DFT results

With r2SCAN+rVV10, we obtain for Si$_{0.23}$Te$_{0.77}$ glass (remark: a learned potential made the glass) a vibrational entropy at 300 K of 5.38 k_B per atom and a zero-point vibrational energy (ZPVE) of 26.3 meV/atom.
With r2SCAN meta-GGA, we obtain for KSbO3-type Ru$_{3}$Bi$_{3}$O$_{11}$ a constant-volume heat capacity at 50 K of 66 J/(mol K), a constant-volume heat capacity at 100 K of 141 J/(mol K), a constant-volume heat capacity at 200 K of 265 J/(mol K), a constant-volume heat capacity at 298 K of 332 J/(mol K), a constant-volume heat capacity at 600 K of 396 J/(mol K) and a constant-volume heat capacity at 1000 K of 413 J/(mol K).
Calculations on Ti4CoZn3 [P4/mmm] with PBEsol+DMFT yield an electronic specific heat coefficient of 15.488 mJ/(mol K²).
With harmonic phonons (r2SCAN+U+rVV10, with PBEsol+U's Born charges), we obtain for Cu2BeO3 [Pmmn] an upper limit over lower limit of the lowest-frequency gap in the r2SCAN+U phonon spectrum (set to 1 without a gap) of 1.03, a zero-point energy (r2SCAN+U) of 73.8 meV/atom, a vibrational entropy at 298 K (r2SCAN+U) of 108.0 J/(mol K) and a C$_{V}$ at 298 K (harmonic, r²SCAN+U) of 108.6 J/(mol K).